Crystal	Space group	Theory	Remark	Result
Co3Ag4Cu5	No. 156	rVV10	another spin order may be lower	net magnetic moment 4.96 μB/formula unit
LaNiNb2O7Cl	No. 123	DFT (r2SCAN)	another spin order may be lower	total spin moment 2.00 μB/formula unit
Hg8Sb3O4F15	P-1	DFT (r2SCAN)	-	net moment per formula unit 0.00 μB
TiNbVB6	No. 187	DFT (r2SCAN)	the magnetic order is undecided	total magnetization 0.00 μB per formula unit
CaTiO3	No. 148	B3LYP	-	total magnetic moment per formula unit 0.00 μB
CdSiN2	No. 33	r2SCAN+rVV10	-	magnetic moment 0.00 μB/formula unit
MnCoO4	C2/m	HSE06+D3(BJ)	another spin order may be lower	total magnetic moment 4.00 μB per formula unit
In4AsP3	No. 38	r2SCAN+rVV10	-	magnetic moment 0.00 μB per formula unit
Hf2TiO6	No. 60	DFT (r2SCAN)	-	net magnetic moment per f.u. 0.00 Bohr magnetons
Na2HgCl4	No. 55	r2SCAN+rVV10	-	net moment 0.00 μB/formula unit
HfMnAu4	No. 123	DFT-PBEsol	-	total spin moment per formula unit 3.97 μB
NaGa2UBr8	P2/m	r2SCAN+rVV10	-	net magnetic moment 0.00 μB/formula unit
Sc3CoCu2	No. 123	TM	-	net magnetic moment per f.u. 0.36 Bohr magnetons
NiB144O23	No. 156	DFT (r2SCAN)	-	magnetic moment 0.00 μB per formula unit
CaCe2O4	No. 227	DFT (r2SCAN)	another spin order may be lower	magnetic moment per formula unit 2.00 μB
Ge3As2P	No. 12	hybrid DFT (HSE06)	-	magnetic moment per formula unit 0.00 μB